With AM05, we obtain for CHf2N3Nb2 in Pmmm, #47 a cell volume V (8 atoms) of 88.26 Å³.
With PET-OMat-S+D3(BJ) (machine-learned potential), we obtain for Lu2S2Se in P-3m1, #164 a conventional cell volume of 149.7 Å³ and a number of formula units Z of 1.
Calculations on Nb2W3 in R-3m, #166 with r²SCAN yield a unit-cell volume (hexagonal axes) of 248.4 Å³, a number of formula units Z of 3 and a volume per atom of 16.56 Å³.
With SevenNet-0 (machine-learned potential), we obtain for Sr2CdO3 in P-3m1 a unit-cell volume of 96.96 Å³ and a number of atoms in the cell of 6.
Calculations on C2SiTi in P3m1, #156 with PET-MAD-S 1.6 (machine-learned potential) yield a unit cell volume (4 atoms) of 46.84 Å³.
With EAM (force field), we obtain for AlCoMoTi in Pmmm, #47 (remark: doubtful: it relaxed to a cell whose proportions differ from the given one's by over 8%) a conventional cell volume of 62.42 Å³ and a number of atoms in the cell of 4.
With GGA-PBEsol, we obtain for ordered Al0.5Ga0.5As in P3m1, #156 a cell volume of 90.99 Å³ and a number of atoms in the cell of 4.
With GGA-PBEsol, we obtain for Ba2ISb in P3m1, #156 a unit cell volume (4 atoms) of 202.6 Å³.